Crystal	Space group	System	lab value	Functional	Workfunction [eV]
alpha-Tl (10-11) surface	-	terminated by Tl over Tl	Tl (P63/mmc): work function = 3.8 eV (photoelectric)	DFT-r2SCAN	3.4
Ir4Rh3 (1 0 1) surface	I4/mmm	8.0 Å film	-	DFT-PBEsol	5.0
La3GeN	-	thin (100)-oriented layer, about 10 Å thick (on the ordered crystal's own axes)	-	DFT-PBEsol	2.1
HfTi2Ge (0 0 1) surface	Cmcm	-	-	DFT-r2SCAN	3.8
LaAu3Ge (1 0 -1) surface	Cm	terminated by Au over 2 Au	-	DFT-r2SCAN	3.9
Eu2CdAs2 (0 0 1) surface	Cmc2_1	terminated by half a layer of Eu over Eu and As	-	r²SCAN+rVV10	2.2
Ir3Ge	I4/mcm	(001) surface, ending in 2 Ir over IrGe	-	DFT-r2SCAN	5.3
NiUSe3 (1 0 1) surface	Pnma	terminated by 2 Se over U	-	DFT-r2SCAN	4.5